Calculated properties

orthorhombic K3OCl [Pnma, #62]; r2SCAN+rVV10; volume 26.1 Å³ per atom
tetragonal lanthanum palladium zinc germanide LaPdZnGe2 [I-4m2, #119], (110)-plane biaxial strain: -1%; r²SCAN; volume 19.1 Å³ per atom
monoclinic magnesium phosphide Mg5P8 [C2/m, #12]; r²SCAN; volume 18.3 Å³ per atom
monoclinic Cd4Hg2S3TeSe2 [Cm, #8]; PBEsol; volume 27.5 Å³ per atom
rhombohedral La-Mg-Ag compound La3Mg7Ag2 [R-3m, #166]; r²SCAN; volume 25.8 Å³ per atom
tetragonal Sr-Cu-In compound SrCuIn3 [I4mm, #107]; r²SCAN; volume 24.9 Å³ per atom
triclinic tantalum gold germanide Ta2Au2Ge [P1, #1]; r²SCAN; volume 17.3 Å³ per atom
triclinic Y(NH3)Br3 [P-1, #2]; r2SCAN+rVV10; volume 20.8 Å³ per atom
tetragonal Sb2InSn [P4/mmm, #123], (001)-plane biaxial strain: -2%; HSE06; volume 27.3 Å³ per atom
tetragonal Fr2NbBr4Cl2 [I4/mmm, #139]; r2SCAN+rVV10; volume 34.1 Å³ per atom
hexagonal Pa-Fe compound PaFe3 [P63/mmc, #194]; r²SCAN; volume 14.8 Å³ per atom
rhombohedral Ba-Mg-Au-Ga compound BaMg2Au2Ga2 [R-3m, #166]; r²SCAN; volume 23.2 Å³ per atom
cubic K-Pb compound K5Pb24 [I-43m, #217]; r²SCAN; volume 33.3 Å³ per atom
monoclinic Cd2Hg2SeS2Te [Pm, #6]; PBEsol; volume 28.0 Å³ per atom
Ta5Mo3 [Cmmm]; r²SCAN; volume 17.0 Å³ per atom
monoclinic In3GaBNP4 [Cm, #8]; HSE06; volume 19.1 Å³ per atom